{"formula": "BaCo₃O₆", "sg": "No. 12", "case": "calculated at 600 K", "xc": "r²SCAN+U", "phonon thermal conductivity (κph) [W/(m K)]": 13, "κ_lat without phonon-isotope scattering [W/(m K)]": 13, "polycrystalline lattice thermal conductivity (100 nm grain size) [W/(m K)]": 11, "lattice component of thermal diffusivity [mm²/s]": 4.3, "CV [MJ/(m³ K)]": 2.96, "heat-capacity-weighted mean anharmonic linewidth relative to frequency (%)": 1.4}
{"formula": "Mg₇NiSi₄O₁₆", "sg": "No. 2", "case": "calculated at 300 K", "xc": "r²SCAN+U", "phonon thermal conductivity (κph) [W/(m K)]": 9.7, "κ_lat without phonon-isotope scattering [W/(m K)]": 9.8, "polycrystalline lattice thermal conductivity (100 nm grain size) [W/(m K)]": 6.6, "lattice component of thermal diffusivity [mm²/s]": 3.6, "CV [MJ/(m³ K)]": 2.71, "heat-capacity-weighted mean anharmonic linewidth relative to frequency (%)": 1.2}
{"formula": "EuAl₂Se₄", "sg": "No. 66", "case": "calculated at 300 K", "xc": "r²SCAN+rVV10", "lattice thermal conductivity along the a axis [W/(m K)]": 3.8, "phonon thermal conductivity along b [W/(m K)]": 1.8, "lattice thermal conductivity along [001] [W/(m K)]": 1.7}
{"formula": "diopside-type CaMgGe₂O₆", "case": "calculated at 600 K", "xc": "r2SCAN", "phonon thermal conductivity (κph) [W/(m K)]": 2.3, "κ_lat without phonon-isotope scattering [W/(m K)]": 2.3, "polycrystalline lattice thermal conductivity (100 nm grain size) [W/(m K)]": 2.1, "lattice component of thermal diffusivity [mm²/s]": 0.75, "CV [MJ/(m³ K)]": 3.09, "heat-capacity-weighted mean anharmonic linewidth relative to frequency (%)": 4.9}